Calculated properties

We ran HSE06 on Ir4CuAl3 (Fmmm) and found that its theoretical band gap is 0.00 eV. When ordered Cs0.5K1.5S (P-4m2) is calculated with B1WC, the theoretical band gap is 3.00 eV.